Calculated properties

SnSi5 [R32] by GAM → C13 27.27 GPa, C33 191.7 GPa, C44 46.14 GPa, Voigt-Reuss-Hill Poisson ratio ν_VRH 0.210, calculated Vickers hardness (empirical relation) 8.749 GPa, v_L (polycrystal) 6.968 km s⁻¹